B2 Ir2 Mg5 O11 (C2/m, no. 12) | DFT-r2SCAN | unit-cell volume (Z = 2): 391.6 Å³
Na2 O6 Si1 Te1 (P-1, no. 2) | DFT-r2SCAN | unit cell volume (20 atoms): 228.2 Å³
α-ThSi2-type LaSi<sub>2</sub> (I4<sub>1</sub>/amd, no. 141) | DFT-HSE06 | unit-cell volume: 259.8 Å³ | number of atoms in the cell: 12 | volume per atom: 21.65 Å³
Ba2 Sn1 Te4 (P2<sub>1</sub>/m, no. 11) | r2SCAN+rVV10 | cell volume V: 553.1 Å³ | number of formula units Z: 2
Ca4WSnO8 (P4/mmm) | MACE-MPA-0 (machine-learned potential) | unit-cell volume: 196.4 Å³ | number of formula units Z: 1
C2 Ti1 Zr1 (I4<sub>1</sub>/amd, no. 141) | DFT-PBEsol | conventional cell volume: 182.1 Å³ | number of formula units Z: 4
F2 H1 Li1 (R-3m, no. 166) | SevenNet-l3i5 (machine-learned potential) | unit cell volume (hexagonal axes, 12 atoms): 106.8 Å³
InB4P4Sb (R3m) | DFT-r2SCAN | unit cell volume (hexagonal axes, 30 atoms): 466.3 Å³ | volume per atom: 15.54 Å³
As1 Hf1 Mn2 P1 (I4mm, no. 107) | DFT-PBEsol | volume of the unit cell (Z = 2): 136.2 Å³
Al4 In1 Y5 (P4/mmm, no. 123) | PET-OMAD-S (machine-learned potential) | cell volume V: 232.0 Å³ | number of atoms in the cell: 10
Heusler Ru<sub>2</sub>HfSn (Fm-3m, no. 225) | DFT-PBEsol | unit cell volume (Z = 4): 258.0 Å³ | volume per atom: 16.12 Å³
Au1 Cu5 Pt6 (Immm, no. 71) | DFT-r2SCAN | unit cell volume: 335.5 Å³ | number of atoms in the cell: 24
Co1 Mg1 Nb1 O4 (P4<sub>1</sub>22, no. 91) | PBE+U | unit-cell volume: 325.6 Å³ | number of formula units Z: 4 | volume per atom: 11.63 Å³
B1 C2 Cr1 V2 (Cmcm, no. 63) | DFT-r2SCAN | cell volume V: 209.0 Å³ | number of atoms in the cell: 24 | volume per atom: 8.710 Å³
O4 Pd1 Ru2 (Pm, no. 6) | DFT-r2SCAN | cell volume V (Z = 3): 235.4 Å³
cubic Ti<sub>2</sub>C | GFN1-xTB (tight binding) | volume of the unit cell (48 atoms): 609.9 Å³ | volume per atom: 12.71 Å³
Cl6 Mo1 Na3 (P-31c, no. 163) | r2SCAN+U+rVV10 | cell volume: 487.8 Å³ | number of formula units Z: 2 | volume per atom: 24.39 Å³
B1 N2 Sc1 (P3m1, no. 156) | LAK | unit cell volume: 42.25 Å³ | number of atoms in the cell: 4
Al1 La1 Mg1 Y1 (F-43m, no. 216) | MS1 | unit-cell volume: 429.4 Å³ | number of formula units Z: 4
Cu1 Ru1 Ta2 (I4/mmm, no. 139) | DFT-r2SCAN | unit-cell volume (Z = 2): 121.6 Å³ | volume per atom: 15.20 Å³
Mo2 Rh1 Ta3 (P4/mmm, no. 123) | PET-MAD-S 1.6 (machine-learned potential) | cell volume: 98.64 Å³ | number of formula units Z: 1
Al2S3 (Cc) | DFT-r2SCAN | unit cell volume (Z = 4): 425.8 Å³
AlN (F-43m) | TPSS | unit cell volume (Z = 4): 84.42 Å³ | volume per atom: 10.55 Å³
Na2 S3 U1 (C2/m, no. 12) | DFT-PBEsol | unit cell volume (24 atoms): 533.2 Å³
C1 Si1 Ta2 (R-3m, no. 166) | PET-MAD-S 1.6 (machine-learned potential) | unit cell volume (hexagonal axes): 164.8 Å³ | number of formula units Z: 3 | volume per atom: 13.73 Å³
cristobalite-type BAsO4 (I-4) | DFT-r2SCAN | cell volume V (Z = 2): 137.1 Å³
hexagonal Na<sub>3</sub>Sb | DFT-PBE | unit cell volume: 239.0 Å³ | number of atoms in the cell: 8
O1 Sc6 (P-31m, no. 162) | SevenNet-l3i5 (machine-learned potential) | volume of the unit cell: 142.0 Å³ | number of formula units Z: 1 | volume per atom: 20.29 Å³
pyrochlore Y<sub>2</sub>Ti<sub>2</sub>O<sub>7</sub> | DFT-r2SCAN | cell volume V (Z = 8): 1029 Å³ | volume per atom: 11.69 Å³
Li2 Mg1 Mn3 O8 (R-3m, no. 166) | DFT-PBEsol | unit cell volume (hexagonal axes): 408.9 Å³ | number of formula units Z: 3 | volume per atom: 9.735 Å³
K1 S2 Tl1 (P-6m2, no. 187) | DFT-HSE06 | cell volume (4 atoms): 124.2 Å³
elpasolite Cs2NaYF6 (Fm-3m) | DFT-PBEsol | conventional cell volume (Z = 4): 728.1 Å³